Simulation summary

Sb2TeSe2 [R3m], Sn on Sb's site, site 3a at 0 0 0.21 by r2SCAN+rVV10 with HSE06 band edges → (0/-) acceptor level above the valence band 0.00 eV, (0/-) acceptor level below the conduction band 0.64 eV
Sm5Ir2 [C2/c] by r2SCAN meta-GGA → Sm 5d electron count per atom (filled states) 2.1, centre of gravity of the occupied Sm 5d states with respect to the Fermi energy -1.90 eV, Ir 5d electron count per atom (filled states) 8.1, centre of gravity of the occupied Ir 5d states with respect to the Fermi energy -2.76 eV
(001)-oriented CaO₈V₃ surface [C2/m, no. 12], outermost layer a half-occupied layer of Ca, subsurface O by r2SCAN+U → local magnetic moment of the topmost V atoms 0.03 μ_B
CoGa₃La₃ [C2/m, no. 12] by r2SCAN meta-GGA → first-neighbor distance r(Co–Ga) 2.46 Å, NN Ga–Ga separation 2.63 Å, first-neighbor distance r(La–Co) 2.97 Å, first-neighbor distance r(La–Ga) 3.18 Å
Ni₃Sb [Pm3̄m, no. 221] by r2SCAN meta-GGA → orbital-resolved DOS at E_F for Ni 3d (eV⁻¹ per Ni atom) 0.88, orbital-resolved DOS at E_F for Sb 5s (eV⁻¹ per Sb atom) 0.025, orbital-resolved DOS at E_F for Sb 5p (eV⁻¹ per Sb atom) 0.51
O₄PdTi [I4₁md, no. 109], F_O, site 8b at 0 0.3 0.5, in equilibrium with the phases into which the crystal would decompose by r2SCAN with HSE06 band edges (remark: further charges may be stable) → energy of formation for net charge +1 with the electron chemical potential at the VBM -1.04 eV
Hf4C2SbTe [P-6m2] by r2SCAN meta-GGA → bulk modulus B 153 GPa
TbHSe [P-6m2] by r2SCAN meta-GGA (remark: 4f levels left out) → calculated direct band gap 2.37 eV
BiSnBS4 [P21] by r2SCAN + spin-orbit coupling → r2SCAN gap with SOC 1.50 eV
GaMn₄Nb [F4̄3m, no. 216] by r2SCAN meta-GGA → magnetization M 0.00 μB per atom
Ag₂O₄Tb [C2/c, no. 15] by r2SCAN meta-GGA → average QTAIM atomic volume of Ag 14.2 Å3, average QTAIM atomic volume of Tb 13.4 Å3, average QTAIM atomic volume of O 11.7 Å3
BiAuS2 [P1] by r2SCAN shifted to the HSE06 gap + spin-orbit coupling → RI (long-wavelength limit) 3.30, ε_∞ 10.9, 589 nm refractive index 3.94, long-wavelength Δn 0.157, Δn(589 nm) 0.362, threshold energy for direct absorption of 1 per micrometer 1.40 eV
CoIn₈Sc₂ [P4/mmm, no. 123] by MACE-MPA-0 (machine-learned potential) (remark: without LO-TO splitting) → maximum zone-center phonon frequency (no LO-TO splitting) 189 cm⁻¹
CHf₂ [Pnma, no. 62] by r2SCAN meta-GGA → mean atomic volume 16.4 Å3/atom
ordered Ga₀.₈Al₀.₂P [R3m, no. 160], +2.4% biaxial strain in the (0001) plane, other dimensions held by DFT-LDA → harmonic mean of the directional hole effective masses 0.203 m_0
Ge₂SSe₂Sn [P1, no. 1] by GGA-PBEsol → calculated E_LUMO − E_HOMO 0.079 eV
Al₂InSb₃ [Pmn2₁, no. 31] by MGGAC → calculated energy gap 1.61 eV
AsLaRh₂Si [I4mm, no. 107] by r2SCAN meta-GGA → bulk resistivity at room temperature 48.4 μΩ cm
ordered BaGa₁.₅Al₀.₅ [Cm, no. 8] by r2SCAN meta-GGA → principal EFG component V_zz at the Al site 0.43 ×10²¹ V/m², EFG asymmetry (Al) 0.80, magnitude of the Al quadrupole coupling constant 1.54 MHz, Al NQR frequency ν_NQR (highest line) 0.420 MHz
Lu15YO24 [C2] by r2SCAN meta-GGA → calculated energy gap 4.09 eV
IrTaO4 [I41md] by r2SCAN meta-GGA → refractive index for light polarized perpendicular to the c axis 2.784, refractive index for light polarized along the c axis 2.804
AgAs₂AuNa₄ [C2/m, no. 12] by r2SCAN shifted to the HSE06 gap → threshold energy for direct absorption of 10 per micrometer 1.46 eV, ideal PCE at 0.5 μm absorber thickness (direct transitions only) 27.0 %
FrCs3Cl4 [Cmmm] by HSEsol (remark: doubtful) → harmonic mean of the directional hole effective masses 1.534 m_0
AgBi₂La [P4/nmm, no. 129] by r2SCAN+rVV10 → imaginary part of the dielectric constant due to interband transitions at 0.5 eV 29, imaginary part of the dielectric constant due to interband transitions at 0.75 eV 12, imaginary part of the dielectric constant due to interband transitions at 1 eV 10, imaginary part of the dielectric constant due to interband transitions at 1.25 eV 11, imaginary part of the dielectric constant due to interband transitions at 1.5 eV 14, imaginary part of the dielectric constant due to interband transitions at 2 eV 21